First-principles data

Formula; Space group; Theory; Enthalpy of formation [eV per atom]
CuC2NH2I; P-1; PBEsol+D3; -0.09
Mn2Fe; Cmcm, no. 63; r2SCAN meta-GGA; 0.04
CsNpGe2Br8; R-3, no. 148; r2SCAN+rVV10; -1.23
Ba3Sb2P; P-62m, no. 189; r2SCAN+rVV10; -1.22